NbTaLiKO₆ (space group R3, no. 146) by MACE-MPA-0+D3(BJ) (machine-learned potential) => unit-cell volume (hexagonal axes) 374.4 Å³, number of formula units Z 3
Ni₂CoSi₆ (space group Immm, no. 71) by PET-OMat-S (machine-learned potential) => unit cell volume (18 atoms) 234.8 Å³
NbGaO₄ (space group I4₁md, no. 109) by DFT (r2SCAN) => cell volume V 260.9 Å³, number of formula units Z 4, volume per atom 10.87 Å³
Mo₃Co (space group Immm, no. 71) by EAM (force field) => volume of the unit cell (Z = 2) 119.7 Å³
Al₅Cu₂Ag₂Rh (space group Cm, no. 8) by DFT-PBE => unit cell volume (Z = 2) 315.6 Å³
Zn2STe (space group P3m1) by DFT-PBE => unit cell volume 98.35 Å³, number of atoms in the cell 4
Mn₂La₃N₅ (space group Immm, no. 71) by PET-OMat-S (machine-learned potential) (remark: not the ground state) => unit cell volume (Z = 2) 286.2 Å³
Ti₂PbBaO₆ (space group Amm2, no. 38) by DFT-PBE => volume of the unit cell 263.7 Å³, number of atoms in the cell 20